DFT results

r²SCAN shifted to the HSE06 gap predicts that Ge<sub>2</sub>Nb<sub>2</sub>Ru<sub>3</sub> in R3m has a calculated absorption onset energy minus bandgap of 0.74 eV, an optical absorption edge at 10 μm⁻¹ (direct transitions only) of 1.89 eV, an absorption coefficient at 589 nm from direct transitions of 34 per μm and a theoretical maximum power conversion efficiency of a 0.5 μm thick solar cell from direct absorption of 11.7 %.
r²SCAN+rVV10 with HSE06 band edges predicts that N substituting for Te (N<sub>Te</sub>) in PbSnTe<sub>2</sub> in R3m (3a site (0, 0, 0.77), most favorable growth conditions for the defect) has a formation energy in the 0 charge state with the Fermi level at the valence band maximum of 2.66 eV and a formation energy in the -1 charge state with the Fermi level at the valence band maximum of 2.67 eV.
r²SCAN+rVV10 predicts that C16H11BrCl2O2 in P-1 has a principal component of the electric field gradient at the bromine site of 75.0 ×10²¹ V/m², an asymmetry parameter of the electric field gradient at Br of 0.09, an absolute value of the nuclear quadrupole coupling constant of bromine of 560 MHz and a frequency of the uppermost Br NQR line of 280 MHz.
r2SCAN gives O<sub>6</sub>SrTa<sub>2</sub> (001) in P4/mmm (on: cation) (remark: with the H2O split) an energy change upon H<sub>2</sub>O adsorption on a metal or metalloid ion of -1.81 eV and an E<sub>ads</sub>(H<sub>2</sub>O) − E<sub>ads</sub>(NH<sub>3</sub>) on a metal or metalloid ion of 0.16 eV.
MVS predicts that GaNaS<sub>2</sub> in I-42d (keeping the AgGaS<sub>2</sub> lattice) has a calculated smallest valence-to-conduction band gap at the same k-point of 4.407 eV.
r²SCAN+rVV10 gives BiInSe<sub>3</sub> in Cmc2<sub>1</sub> a V/N of 28.0 Å^3/atom.
PBEsol gives As<sub>2</sub>SiZn in R3m ((11-20) in-plane biaxial strain of -1%) a lowest zone-centre optic mode frequency (negative when imaginary) of 58.60 cm-1.
r²SCAN+rVV10 gives the polar orthorhombic hafnia-type HfO<sub>2</sub>(110)/In(101) interface a separation between the metal and substrate slabs of 2.45 angstrom.
r2SCAN gives Ge<sub>4</sub>MnNi<sub>15</sub> in P4/mmm a worst-axis ρ<sub>0λ</sub> of 43.4 ×10⁻¹⁶ Ω m² and a transport spin polarisation of 42 %.
HSE06 gives Ba<sub>3</sub>Ir<sub>2</sub>O<sub>12</sub>Sc<sub>2</sub>Sr<sub>3</sub> in R32 a calculated minimum direct band gap of 3.67 eV and a calculated E<sub>g</sub> (with SOC) of 3.51 eV.
r2SCAN predicts that Al<sub>7</sub>Ca<sub>3</sub>Cu<sub>2</sub> (0001) in R-3m (terminated by half a plane of Al over Ca) has a displacement of surface aluminum atoms away from the middle of the slab of -0.15 angstrom.
HSE06 gives HfNb<sub>4</sub> in R-3m (keeping the TiNb<sub>4</sub> lattice) (remark: without LO-TO splitting) an ω<sub>max</sub>(Γ) of 201 cm-1.
r²SCAN shifted to the HSE06 gap + SOC gives Au<sub>2</sub>Cs<sub>2</sub>Hg in C2/c a calculated absorption onset energy minus bandgap of 0.50 eV, an optical absorption edge at 10 μm⁻¹ (direct transitions only) of 0.99 eV, an absorption coefficient at 589 nm from direct transitions of 46 per μm and a theoretical maximum power conversion efficiency of a 0.5 μm thick solar cell from direct absorption of 0.2 %.
r2SCAN predicts that CuFeHfZr in F-43m has a second-order elastic constant C<sub>11</sub> of 193 GPa, a second-order elastic constant C<sub>12</sub> of 103 GPa and a second-order elastic constant C<sub>44</sub> of 48.5 GPa.
r2SCAN predicts that Ba5Ti2N6 in P-1 (at 300 K) has a phononic part of the thermal conductivity for heat flow along the crystallographic a axis of 1.2 W/mK, a κ<sub>L</sub> along b of 1.4 W/mK and a phonon thermal conductivity parallel to c of 1.4 W/mK.
mTASK gives LiC<sub>2</sub>HO<sub>2</sub> (010) in P-1 (9.4 Å thick layer) an E<sub>vac</sub> − E<sub>VBM</sub> of 6.49 eV.